Computed values

According to DFT-r2SCAN, orthorhombic Ca3 Ga2 Zn2 in Pbcm, #57 has a resistivity times mean free path along worst axis of 68.0 ×10⁻¹⁶ Ω m².
At the DFT-r2SCAN level, monoclinic C3 P3 W2 Zr4 in C2/c, #15 shows a resistivity times mean free path along worst axis of 32.1 ×10⁻¹⁶ Ω m².
According to DFT-r2SCAN, orthorhombic Mo2 Pd3 Pt1 in Pmm2, #25 has a resistivity times mean free path along worst axis of 16.4 ×10⁻¹⁶ Ω m².
According to DFT-r2SCAN, orthorhombic H5 Pa1 Tc1 in Immm, #71 has a resistivity times mean free path along worst axis of 138 ×10⁻¹⁶ Ω m².
At the r2SCAN+rVV10 level, trigonal Bi4 Pt3 Te2 in P31m, #157 shows a resistivity times mean free path along worst axis of 21.3 ×10⁻¹⁶ Ω m².
According to r2SCAN+rVV10, monoclinic Ag2 Se4 Te3 in C2/c, #15 has a resistivity times mean free path along worst axis of 83.0 ×10⁻¹⁶ Ω m².
According to DFT-r2SCAN, orthorhombic Fe6 Pd1 Rh1 in Cmmm, #65 has a resistivity times mean free path along worst axis of 13.9 ×10⁻¹⁶ Ω m² and a spin polarisation of current of 80 %.
At the r2SCAN+rVV10 level, orthorhombic Bi8 Pd1 Sr4 in Pmm2, #25 shows a resistivity times mean free path along worst axis of 110 ×10⁻¹⁶ Ω m².
According to DFT-r2SCAN, orthorhombic Ge1 Pd2 Tb1 in Pnma, #62 has a resistivity times mean free path along worst axis of 50.5 ×10⁻¹⁶ Ω m².
According to DFT-r2SCAN, orthorhombic Mn2 Tb1 in Cmcm, #63 has a resistivity times mean free path along worst axis of 31.3 ×10⁻¹⁶ Ω m² and a spin polarisation of current of 30 %.
According to DFT-r2SCAN, rhombohedral Ag2 Al1 Ga4 in R-3m, #166 has a resistivity times mean free path along worst axis of 17.9 ×10⁻¹⁶ Ω m².
At the r2SCAN+rVV10 level, Sc2SbTe in R3m shows a resistivity times mean free path along worst axis of 46.7 ×10⁻¹⁶ Ω m².